Simulation summary

## SbS2ClF6 (No. 8)
rev-vdW-DF2 results
volume of the unit cell (Z = 2): 401.0 Å³

## GaCuMn4C2 (No. 187)
BEEF-vdW results
volume of the unit cell: 89.28 Å³
number of atoms in the cell: 8

## BiZr2 (No. 63)
r2SCAN meta-GGA results
volume of the unit cell (12 atoms): 280.1 Å³

## MnCu2I4 (No. 121)
r²SCAN+U results
volume of the unit cell: 457.8 Å³
number of formula units Z: 2

## In2Ti6O (No. 225)
DFT-LDA results
volume of the unit cell (Z = 4): 545.7 Å³
volume per atom: 15.16 Å³

## Ca2Mg4AsBi3 (Cm)
MACE-MPA-0 (machine-learned potential) results
volume of the unit cell: 577.4 Å³
number of formula units Z: 2

## Ta2Nb2PbSe (Pmma)
r2SCAN meta-GGA results
volume of the unit cell (Z = 2): 244.8 Å³

## BiCa2I (No. 166)
MACE-MPA-0 (machine-learned potential) results
volume of the unit cell (hexagonal axes, Z = 3): 447.3 Å³
volume per atom: 37.27 Å³

## HI (Cmc21)
r²SCAN+D4 results
volume of the unit cell (8 atoms): 233.6 Å³

## MgPt4ZnSb (P4/mmm)
PET-OMat-S (machine-learned potential) results
volume of the unit cell (7 atoms): 120.7 Å³

## ZrFe4SiGe (Cmmm)
MACE-MPA-0 (machine-learned potential) results
volume of the unit cell (Z = 4): 369.4 Å³

## chalcopyrite MgSiSb2
DFT-LDA results
volume of the unit cell (Z = 4): 463.9 Å³
volume per atom: 28.99 Å³

## WTa (Fd-3m)
PET-MAD-S 1.6 (machine-learned potential) results
volume of the unit cell: 269.6 Å³
number of atoms in the cell: 16

## NiCoSi4 (No. 123)
r2SCAN meta-GGA results
volume of the unit cell: 75.84 Å³
number of formula units Z: 1

## Al6HfTcSi16O48 (No. 1)
r²SCAN+rVV10 results
volume of the unit cell: 877.7 Å³
number of formula units Z: 1
volume per atom: 12.19 Å³

## NiMn2PdPt2Fe2 (No. 12)
r²SCAN+rVV10 results
volume of the unit cell: 220.4 Å³
number of formula units Z: 2

## Pr2NiSi2 (C2/m)
GGA-PBE results
volume of the unit cell (Z = 4): 425.6 Å³
volume per atom: 21.28 Å³

## Li4SiB2 (P-6m2)
r2SCAN meta-GGA results
volume of the unit cell: 97.58 Å³
number of formula units Z: 1
volume per atom: 13.94 Å³

## SnHfO4 (No. 13)
r2SCAN meta-GGA results
volume of the unit cell: 145.1 Å³
number of formula units Z: 2

## NbZrHf2O8 (No. 25)
MACE-MPA-0 (machine-learned potential) results
volume of the unit cell (Z = 1): 135.5 Å³
volume per atom: 11.29 Å³

## ScSF (No. 129)
r²SCAN+D3(BJ)-ATM+SOC results
volume of the unit cell: 81.62 Å³
number of atoms in the cell: 6

## Li2O (Fm-3m)
GGA-PBEsol results
volume of the unit cell: 96.42 Å³
number of atoms in the cell: 12
volume per atom: 8.035 Å³

## Ti2NF2Br (No. 47)
SevenNet-0 (machine-learned potential) results
volume of the unit cell (6 atoms): 87.17 Å³
volume per atom: 14.53 Å³

## MoWSe4 (No. 8)
r²SCAN+rVV10 results
volume of the unit cell: 248.3 Å³
number of formula units Z: 2

## WGe2SiO8 (No. 143)
GGA-PBEsol results
volume of the unit cell (Z = 1): 242.6 Å³

## CdPb3Te4 (No. 166)
PET-MAD-S 1.6 (machine-learned potential) results
volume of the unit cell (hexagonal axes): 798.4 Å³
number of atoms in the cell: 24
volume per atom: 33.27 Å³

## CsKTaBr4I2 (I-4m2)
GGA-PBEsol results
volume of the unit cell: 629.7 Å³
number of formula units Z: 2

## Ti5Zr3Si8 (No. 25)
r2SCAN meta-GGA results
volume of the unit cell: 256.5 Å³
number of formula units Z: 1

## CrGe2O6 (No. 43)
r²SCAN+U results
volume of the unit cell (144 atoms): 1348 Å³

## Al4AuPdCa2 (No. 38)
r2SCAN meta-GGA results
volume of the unit cell (16 atoms): 321.6 Å³

## VNb2HfO8 (No. 10)
PET-OMat-S (machine-learned potential) results
volume of the unit cell: 147.5 Å³
number of formula units Z: 1

## Rh4Mn3Hf (No. 229)
r2SCAN meta-GGA results
volume of the unit cell: 236.8 Å³
number of atoms in the cell: 16
volume per atom: 14.80 Å³